{"formula": "In5AlN6", "sg": "P3m1", "xc": "PBEsol+D3", "unit cell volume (Z = 1) [Å³]": 177.5, "volume per atom [Å³]": 14.79}
{"formula": "ZnWO4", "sg": "F-43m", "xc": "hybrid DFT (HSE06)", "unit cell volume [Å³]": 619.7, "number of atoms in the cell": 24}
{"formula": "Mg7Al22O40", "sg": "Cm", "xc": "DFT (r2SCAN)", "unit cell volume (Z = 2) [Å³]": 1292}
{"formula": "Pb2CN2Cl2", "sg": "C2/m", "xc": "DFT-PBEsol", "unit cell volume [Å³]": 291.2, "number of atoms in the cell": 14}
{"formula": "Hg7S3Te4", "sg": "Imm2", "xc": "DFT-PBEsol", "unit cell volume (28 atoms) [Å³]": 846.0}
{"formula": "Sn2Pb2Si4C5Ge3", "sg": "Pm", "xc": "DFT-PBEsol", "unit cell volume (16 atoms) [Å³]": 280.7}
{"formula": "AgBSe2", "sg": "C2/c", "xc": "DFT-PBEsol", "unit cell volume [Å³]": 331.5, "number of atoms in the cell": 16}
{"formula": "Y5MgTe4", "sg": "I4/m", "xc": "r2SCAN+rVV10", "unit cell volume [Å³]": 584.6, "number of formula units Z": 2}
{"formula": "CuSe", "sg": "R-3m", "xc": "DFT (r2SCAN)", "unit cell volume (hexagonal axes) [Å³]": 491.8, "number of atoms in the cell": 24, "volume per atom [Å³]": 20.49}
{"formula": "AlB2", "sg": "P6/mmm", "xc": "r2SCAN-L", "unit cell volume (Z = 1) [Å³]": 25.25, "volume per atom [Å³]": 8.418}
{"formula": "Cd3S2Te", "sg": "Imm2", "xc": "hybrid DFT (HSE06)", "unit cell volume [Å³]": 341.2, "number of formula units Z": 2}
{"formula": "Fe2AgMg3", "sg": "P4/mmm", "xc": "EAM (force field)", "unit cell volume [Å³]": 105.8, "number of formula units Z": 1}
{"formula": "C9H8N2O7S", "sg": "P-1", "xc": "r2SCAN+rVV10", "unit cell volume (54 atoms) [Å³]": 504.9}
{"formula": "Ga7P5Sb2", "sg": "R3m", "xc": "SevenNet-0 (machine-learned potential)", "unit cell volume (hexagonal axes) [Å³]": 962.5, "number of formula units Z": 3}
{"formula": "Nd2MnIr4As3", "sg": "P-4m2", "xc": "DFT-PBEsol", "unit cell volume [Å³]": 174.6, "number of formula units Z": 1}
{"formula": "Mg4SSe3", "sg": "Pm-3m", "xc": "DFT (r2SCAN)", "unit cell volume [Å³]": 157.5, "number of formula units Z": 1}